DFT results

Be_i in CdBe2Se3 (space group Fdd2) (in the growth limit that most favours this defect) was studied in r2SCAN with HSE06 band edges, where its formation energy at the VBM for charge state +2 equals -0.61 eV, its formation energy at the VBM for charge state +1 equals 1.78 eV, its formation energy at the VBM for charge state 0 equals 4.24 eV, its formation energy at the VBM for charge state -1 equals 6.79 eV, its formation energy at the VBM for charge state -2 equals 9.50 eV and its formation energy at the VBM for charge state -3 equals 13.42 eV. Within DFT-r2SCAN, CuFe2Si (space group Fm-3m) (remark: doubtful) is found to have a c11 of 53.05 GPa, a c12 of 207.2 GPa and a c44 of 21.52 GPa. Co(CH4N2S)2(SCN)2 (space group P-1) was studied in r2SCAN+rVV10, where its average Co vibrational frequency ω_av equals 153 cm^-1, its average C vibrational frequency ω_av equals 831 cm^-1, its average N vibrational frequency ω_av equals 633 cm^-1, its average H vibrational frequency ω_av equals 1685 cm^-1 and its average S vibrational frequency ω_av equals 247 cm^-1. Within DFT-PBEsol, MnPd2Pt5 (space group I4/mmm) is found to have an intrinsic resistivity at 300 K of 11.0 μΩ-cm. Ta2Nb4Ga3C3 (space group C2/c) was studied in DFT-r2SCAN, where its first-neighbor distance r(Ta–C) equals 2.16 Å, its first-neighbor distance r(Nb–C) equals 2.19 Å and its first-neighbor distance r(Ta–Ga) equals 2.81 Å. Within DFT-r2SCAN, Cs2Ac2IrO7 (space group R-3c) is found to have a number of 5p electrons per cesium atom in filled states of 5.9, a band center ε_5p − E_VBM of occupied Cs states of -7.37 eV, a number of 6d electrons per actinium atom in filled states of 1.1, a band center ε_6d − E_VBM of occupied Ac states of -2.52 eV, a number of 5f electrons per actinium atom in filled states of 0.4 and a band center ε_5f − E_VBM of occupied Ac states of -2.26 eV. Within r2SCAN+rVV10, C7H4NO4Rh (space group P21/c) is found to have an average Bader charge of N of -0.78 e, an average Bader charge of H of 0.12 e, an average Bader charge of Rh of 0.79 e, an average Bader charge of C of 0.54 e and an average Bader charge of O of -1.06 e. Within r2SCAN+rVV10, SrCa2P2 (space group P-3m1) is found to have a convex hull distance ΔE_hull of 0.0 meV per atom, a cohesion energy of 4.04 eV atom⁻¹ and a density of 2.69 g/cm³. Within DFT-r2SCAN, NaPt3B (space group P6/mmm) is found to have a highest phonon energy ħω_max of 76 meV. NaOs2O2Br6 (space group Immm) was studied in r2SCAN+rVV10, where its N(E_F) with SOC equals 0.52 per eV per atom. Within DFT (LDA), CdI2-type TiCl2 (space group P-3m1) is found to have a V/N of 18.1 Å3/atom. Within DFT-r2SCAN, Na2CuAlF7 (space group Imma) is found to have an effective mass of holes in the b direction of 2.5 m_0 and a hole eff. mass (c direction) of 5.0 m_0. Within DFT-r2SCAN, Co4Al3Ge (space group P4/mmm) (pressure: 10 GPa) is found to have a total magnetic moment per atom of 0.20 μB/atom. Pb2As2O5 (space group P21/c) (at 300 K) was studied in DFT-r2SCAN, where its 3rd-order/2nd-order force ratio in percent for thermal displacements with classical statistics equals 17, its Γ_4ph as a percentage of Γ_total for heat-carrying phonons equals 14 and its coherences' conductivity κ_C as a percentage of total lattice thermal conductivity equals 24. Y8IrAg2 (space group C2/m) was studied in DFT-r2SCAN, where its compression modulus equals 58 GPa. Within DFT-HSE06, FeCuC5N6O (space group I4mm) is found to have a calculated E_gap of 3.91 eV. Within DFT-r2SCAN, the (10-10) surface of SrAs2O6 (space group P63/mcm) (ending in half a plane of SrO2 over As) is found to have an E_surf of 0.97 J/m2. Within DFT-PBEsol, Na2ZnSiS4 (space group Pc) (at the lattice parameters of Ag2ZnSiS4) (remark: doubtful) is found to have a hole eff. mass (directional harmonic avg.) of 1.972 m_0. Within DFT-r2SCAN, KBiW2O8 (space group C2/c) is found to have an elastic modulus c11 of 116 GPa, an elastic modulus c12 of 57.7 GPa, an elastic modulus c13 of 75.0 GPa, an elastic modulus c22 of 137 GPa, an elastic modulus c23 of 78.5 GPa and an elastic modulus c33 of 157 GPa. Within DFT-r2SCAN, La2Pd3Ga4Ge (space group P-4m2) is found to have a number of 4s electrons per gallium atom in filled states of 1.1, a centre of gravity of the occupied Ga 4s states with respect to the Fermi energy of -6.43 eV, a number of 4p electrons per gallium atom in filled states of 2.1, a centre of gravity of the occupied Ga 4p states with respect to the Fermi energy of -2.80 eV, a number of 4s electrons per germanium atom in filled states of 1.3 and a centre of gravity of the occupied Ge 4s states with respect to the Fermi energy of -8.64 eV. Within DFT-r2SCAN, Sr2TiPt7As3 (space group I-4m2) is found to have a density of 12.36 g/cm³, an E_compound − E_competing phases of 20 meV per atom, a cohesion energy of 5.26 eV atom⁻¹ and a DOS(E_F) of 0.37 per eV per atom. Within r2SCAN+rVV10, Na4La3CeS8 (space group R-3m) (calculated at 600 K) is found to have a Λ_median of heat-carrying phonons of 10 nm, a median phonon group velocity (heat-carrying modes) of 2.4 km s⁻¹ and a median lifetime of heat-carrying phonons of 3.9 ps. Within DFT-r2SCAN, Ta2Nb3Ru3 (space group R3m) is found to have a Ta 5d contribution to N(E_F) in states per eV per Ta atom of 0.31, a Nb 4d contribution to N(E_F) in states per eV per Nb atom of 0.36 and a Ru 4d contribution to N(E_F) in states per eV per Ru atom of 0.29. Ca4NiCo3 (space group Pmm2) was studied in DFT-r2SCAN, where its DOS near E_F (about ±0.4 eV) equals 0.688 states/eV per atom, its spin polarization near the Fermi level equals -40.33 % and its maximum local spin moment equals 1.562 μ_B. Measurements on undoped MnF2 (rutile, P42/mnm) find a band gap of 9.0 eV. Neutral Li_i in cotunnite-type MnF2 (24 atoms per supercell) was studied in r2SCAN+rVV10 (remark: not the ground state), where its calculated widest band gap in the vicinity of the Fermi level equals 1.640 eV and its calculated E_gap (HOMO-LUMO) equals 0.000 eV. Ga2AlN3 (space group I-4m2) (-0.8% uniaxial strain along [110]) was studied in WC, where its V/N equals 11.2 Å3/atom. C14H12N2NiO2 (space group P21/c) was studied in r2SCAN+rVV10, where its convex hull distance ΔE_hull equals 174 meV per atom, its cohesion energy equals 5.19 eV atom⁻¹ and its density equals 1.75 g/cm³. Within DFT-r2SCAN, the (100) surface of Ga2TiO5 (space group Cmcm) (ending in Ga2TiO5 over Ga2TiO5) is found to have an E_surf of 1.18 J/m2. Within r2SCAN+rVV10 with HSE06 band edges, Ba on In's site in Ba3InSe4Br (space group I4/mcm) is found to have a ZPL of the conduction-band-to-defect transition (initial charge state 0) of 2.10 eV, a Franck–Condon shift for electron capture at charge 0 of 0.87 eV, a mean phonon energy ħω for electron capture at q = 0 of 14 meV, a classical NMP barrier (e⁻ capture, initial charge state 0) of 0.44 eV, a PL band maximum ħω_max for radiative capture of a CBM electron in charge state 0 of 1.23 eV and an emission FWHM at 300 K for electron capture in charge state 0 of 0.50 eV. Within DFT-r2SCAN, La2EuSi2 (space group P4/mbm) is found to have an unscreened Drude plasma energy of 1.79 eV, a first (lowest) plasmon energy of 12.72 eV, a solar absorptance α_s (opaque) of 51 %, a luminous transmittance of a 10 nm thick film of 29 %, an energy width ΔE of the hyperbolic window of 0.00 eV and a mean imaginary part of the interband dielectric function from 800 to 2500 nm of 23. Within r2SCAN+U+rVV10 and HSE06, V2O3(OH)2 (space group C2/m) is found to have a static dielectric constant κ of 36.0. Within DFT (LDA), Mg2Zn2SnPbO8 (space group C2/m) (remark: doubtful: it includes the strain energy of another functional's geometry) is found to have a ΔE_f of -2.06 eV atom⁻¹.